DFT results

Q: What does DFT (r2SCAN) give for BaNi6As2 in P4/mmm?
A: The E above hull is 83 meV per atom, the cohesive energy of the solid is 4.31 eV atom⁻¹, the DOS at the Fermi level is 0.81 per eV per atom, the Sommerfeld constant without mass enhancement is 17.28 mJ/(mol K²) and the crystal density is 7.46 g/cc.

Task: estimate the DFT (r2SCAN) result for ZrNbAl6 in P4/mmm.
Answer: E above hull 22 meV per atom, cohesive energy of the solid 4.69 eV atom⁻¹, DOS at the Fermi level 0.22 per eV per atom, Sommerfeld constant without mass enhancement 4.08 mJ/(mol K²) and crystal density 4.33 g/cc

Experiment gives NiAl (Pm-3m) a density of 5.9 g/cm³ (298 K).
Task: estimate the DFT (r2SCAN) result for NiAl in C2/m.
Answer: E above hull 96 meV per atom, cohesive energy of the solid 4.70 eV atom⁻¹, DOS at the Fermi level 0.36 per eV per atom, Sommerfeld constant without mass enhancement 1.70 mJ/(mol K²) and crystal density 5.63 g/cc

Task: estimate the r2SCAN+rVV10 result for RbNiPuSe3 in P21/m.
Answer: E above hull 46 meV per atom, cohesive energy of the solid 4.21 eV atom⁻¹, DOS at the Fermi level 0.64 per eV per atom, Sommerfeld constant without mass enhancement 9.12 mJ/(mol K²), crystal density 6.02 g/cc and energy of formation including the spin-orbit interaction -1.289 eV atom⁻¹

Q: What does DFT (r2SCAN) give for ZrMnRh2 in Fm-3m?
A: The E above hull is 0.0 meV per atom, the cohesive energy of the solid is 5.72 eV atom⁻¹, the DOS at the Fermi level is 0.29 per eV per atom, the Sommerfeld constant without mass enhancement is 2.72 mJ/(mol K²) and the crystal density is 9.20 g/cc.

Task: estimate the DFT (r2SCAN) result for Au11Bi3 in Immm.
Answer: E above hull 70 meV per atom, cohesive energy of the solid 3.11 eV atom⁻¹, DOS at the Fermi level 0.27 per eV per atom, Sommerfeld constant without mass enhancement 8.8 mJ/(mol K²), crystal density 16.05 g/cc and energy of formation including the spin-orbit interaction 0.102 eV atom⁻¹

Task: estimate the DFT (r2SCAN) result for Mn2AuS4 in Fd-3m.
Answer: E above hull 47 meV per atom, cohesive energy of the solid 3.74 eV atom⁻¹, DOS at the Fermi level 0.43 per eV per atom, Sommerfeld constant without mass enhancement 7.14 mJ/(mol K²), crystal density 5.50 g/cc and energy of formation including the spin-orbit interaction -0.646 eV atom⁻¹

Q: What does DFT (r2SCAN) give for Hf2ZrSn in Cmcm?
A: The E above hull is 8 meV per atom, the cohesive energy of the solid is 5.79 eV atom⁻¹, the DOS at the Fermi level is 0.50 per eV per atom, the Sommerfeld constant without mass enhancement is 4.68 mJ/(mol K²), the crystal density is 10.31 g/cc and the energy of formation including the spin-orbit interaction is -0.367 eV atom⁻¹.

Task: estimate the DFT (r2SCAN) result for Ce2UNpN4 in P2/m.
Answer: E above hull 0.0 meV per atom, cohesive energy of the solid 6.26 eV atom⁻¹, DOS at the Fermi level 0.79 per eV per atom, Sommerfeld constant without mass enhancement 14.88 mJ/(mol K²), crystal density 10.81 g/cc and energy of formation including the spin-orbit interaction -1.663 eV atom⁻¹

Measurements on Mn3Ge (phase not stated) find a Sommerfeld coefficient of 22.48 mJ/(mol K²) (single crystal, fit over 2-15 K, low-temperature specific heat).
Q: What does DFT (r2SCAN) give for hexagonal Mn3Ge in P63/mmc?
A: The E above hull is 31 meV per atom, the cohesive energy of the solid is 3.51 eV atom⁻¹, the DOS at the Fermi level is 0.59 per eV per atom, the Sommerfeld constant without mass enhancement is 5.52 mJ/(mol K²) and the crystal density is 7.21 g/cc.

Task: estimate the DFT (r2SCAN) result for Ti3Rh4Ga in Pmma.
Answer: E above hull 47 meV per atom, cohesive energy of the solid 5.67 eV atom⁻¹, DOS at the Fermi level 0.75 per eV per atom, Sommerfeld constant without mass enhancement 14.24 mJ/(mol K²) and crystal density 8.99 g/cc

Task: estimate the DFT (r2SCAN) result for BaRuIn4 in Pmma.
Answer: E above hull 81 meV per atom, cohesive energy of the solid 3.34 eV atom⁻¹, DOS at the Fermi level 0.59 per eV per atom, Sommerfeld constant without mass enhancement 8.28 mJ/(mol K²) and crystal density 7.47 g/cc

Q: What does DFT (r2SCAN) give for Pd2AuGa in P4/mmm?
A: The E above hull is 50 meV per atom, the cohesive energy of the solid is 4.05 eV atom⁻¹, the DOS at the Fermi level is 0.13 per eV per atom, the Sommerfeld constant without mass enhancement is 1.20 mJ/(mol K²), the crystal density is 12.98 g/cc and the energy of formation including the spin-orbit interaction is -0.439 eV atom⁻¹.

Task: estimate the DFT (r2SCAN) result for YTaNbIr2 in I-4m2.
Answer: E above hull 68 meV per atom, cohesive energy of the solid 7.23 eV atom⁻¹, DOS at the Fermi level 0.65 per eV per atom, Sommerfeld constant without mass enhancement 7.65 mJ/(mol K²), crystal density 12.14 g/cc and energy of formation including the spin-orbit interaction -0.688 eV atom⁻¹

Q: What does DFT (r2SCAN) give for CuAuO2 in I4122?
A: The E above hull is 152 meV per atom, the cohesive energy of the solid is 3.59 eV atom⁻¹, the DOS at the Fermi level is 0.36 per eV per atom, the Sommerfeld constant without mass enhancement is 3.44 mJ/(mol K²), the crystal density is 9.50 g/cc and the energy of formation including the spin-orbit interaction is -0.348 eV atom⁻¹.

Q: What does DFT (r2SCAN) give for La3Pt7Ag2 in R-3m?
A: The E above hull is 60 meV per atom, the cohesive energy of the solid is 5.67 eV atom⁻¹, the DOS at the Fermi level is 0.56 per eV per atom, the Sommerfeld constant without mass enhancement is 15.7 mJ/(mol K²), the crystal density is 14.01 g/cc and the energy of formation including the spin-orbit interaction is -0.868 eV atom⁻¹.

Q: What does DFT (r2SCAN) give for Ba2ScPd3As4 in P-4m2?
A: The E above hull is 46 meV per atom, the cohesive energy of the solid is 4.21 eV atom⁻¹, the DOS at the Fermi level is 0.33 per eV per atom, the Sommerfeld constant without mass enhancement is 7.8 mJ/(mol K²) and the crystal density is 7.06 g/cc.

Task: estimate the r2SCAN+rVV10 result for La8Ge3Sb3 in C2.
Answer: E above hull 9 meV per atom, cohesive energy of the solid 5.04 eV atom⁻¹, DOS at the Fermi level 0.89 per eV per atom, Sommerfeld constant without mass enhancement 29.4 mJ/(mol K²), crystal density 6.52 g/cc and energy of formation including the spin-orbit interaction -1.155 eV atom⁻¹

Task: estimate the DFT (r2SCAN) result for Y9In3O2 in P-3m1.
Answer: E above hull 35 meV per atom, cohesive energy of the solid 4.77 eV atom⁻¹, DOS at the Fermi level 0.53 per eV per atom, Sommerfeld constant without mass enhancement 17.5 mJ/(mol K²) and crystal density 5.81 g/cc

Task: estimate the r2SCAN+rVV10 result for ordered MoTe0.5SeS0.5 in P3m1.
Answer: E above hull 43 meV per atom, cohesive energy of the solid 4.49 eV atom⁻¹, DOS at the Fermi level 0.06 per eV per atom, Sommerfeld constant without mass enhancement 0.42 mJ/(mol K²), crystal density 6.69 g/cc and energy of formation including the spin-orbit interaction -0.655 eV atom⁻¹

Q: What does DFT (r2SCAN) give for Pt7GaGe2Bi2 in I4/mmm?
A: The E above hull is 87 meV per atom, the cohesive energy of the solid is 4.93 eV atom⁻¹, the DOS at the Fermi level is 0.50 per eV per atom, the Sommerfeld constant without mass enhancement is 14.2 mJ/(mol K²), the crystal density is 14.18 g/cc and the energy of formation including the spin-orbit interaction is -0.293 eV atom⁻¹.

Task: estimate the DFT (r2SCAN) result for Ta2Nb5Pd in I4/mmm.
Answer: E above hull 49 meV per atom, cohesive energy of the solid 6.59 eV atom⁻¹, DOS at the Fermi level 0.95 per eV per atom, Sommerfeld constant without mass enhancement 17.92 mJ/(mol K²), crystal density 11.07 g/cc and energy of formation including the spin-orbit interaction -0.067 eV atom⁻¹

Q: What does DFT (r2SCAN) give for Mg3Cu2 in P-3m1?
A: The E above hull is 101 meV per atom, the cohesive energy of the solid is 2.58 eV atom⁻¹, the DOS at the Fermi level is 0.46 per eV per atom, the Sommerfeld constant without mass enhancement is 5.40 mJ/(mol K²) and the crystal density is 3.69 g/cc.

Q: What does DFT (r2SCAN) give for Y2MgRh5Ge2 in P4/mbm?
A: The E above hull is 36 meV per atom, the cohesive energy of the solid is 5.30 eV atom⁻¹, the DOS at the Fermi level is 0.27 per eV per atom, the Sommerfeld constant without mass enhancement is 6.4 mJ/(mol K²) and the crystal density is 8.41 g/cc.

Q: What does r2SCAN+rVV10 give for Tl2Mn2NpSe4 in C2/m?
A: The E above hull is 69 meV per atom, the cohesive energy of the solid is 3.99 eV atom⁻¹, the DOS at the Fermi level is 0.19 per eV per atom, the Sommerfeld constant without mass enhancement is 4.14 mJ/(mol K²), the crystal density is 7.54 g/cc and the energy of formation including the spin-orbit interaction is -0.887 eV atom⁻¹.

Task: estimate the DFT (r2SCAN) result for GdOs2Si2 in I4/mmm.
Answer: E above hull 0.0 meV per atom, cohesive energy of the solid 6.68 eV atom⁻¹, DOS at the Fermi level 0.54 per eV per atom, Sommerfeld constant without mass enhancement 6.35 mJ/(mol K²), crystal density 11.7 g/cc and energy of formation including the spin-orbit interaction -0.746 eV atom⁻¹

Task: estimate the DFT (r2SCAN) result for CaRh4Ga8 in I4/mmm.
Answer: E above hull 66 meV per atom, cohesive energy of the solid 4.17 eV atom⁻¹, DOS at the Fermi level 0.32 per eV per atom, Sommerfeld constant without mass enhancement 9.9 mJ/(mol K²) and crystal density 8.19 g/cc

Q: What does DFT (r2SCAN) give for SrLa2Co in R-3m?
A: The E above hull is 97 meV per atom, the cohesive energy of the solid is 3.54 eV atom⁻¹, the DOS at the Fermi level is 0.77 per eV per atom, the Sommerfeld constant without mass enhancement is 7.20 mJ/(mol K²) and the crystal density is 4.74 g/cc.

Task: estimate the DFT (r2SCAN) result for La11Mn4Ge6 in C2/m.
Answer: E above hull 35 meV per atom, cohesive energy of the solid 4.41 eV atom⁻¹, DOS at the Fermi level 0.41 per eV per atom, Sommerfeld constant without mass enhancement 20.4 mJ/(mol K²) and crystal density 6.18 g/cc

Q: What does DFT (r2SCAN) give for TiPtCuZn in F-43m?
A: The E above hull is 38 meV per atom, the cohesive energy of the solid is 4.48 eV atom⁻¹, the DOS at the Fermi level is 0.70 per eV per atom, the Sommerfeld constant without mass enhancement is 6.56 mJ/(mol K²), the crystal density is 10.94 g/cc and the energy of formation including the spin-orbit interaction is -0.545 eV atom⁻¹.

Q: What does DFT (r2SCAN) give for U2Co6Al19 in C2/m?
A: The E above hull is 0.0 meV per atom, the cohesive energy of the solid is 4.38 eV atom⁻¹, the DOS at the Fermi level is 0.31 per eV per atom, the Sommerfeld constant without mass enhancement is 19.4 mJ/(mol K²), the crystal density is 5.43 g/cc and the energy of formation including the spin-orbit interaction is -0.395 eV atom⁻¹.

Task: estimate the DFT (r2SCAN) result for Sr2Pt7GaP3 in I-4m2.
Answer: E above hull 23 meV per atom, cohesive energy of the solid 5.22 eV atom⁻¹, DOS at the Fermi level 0.34 per eV per atom, Sommerfeld constant without mass enhancement 10.3 mJ/(mol K²), crystal density 12.48 g/cc and energy of formation including the spin-orbit interaction -0.855 eV atom⁻¹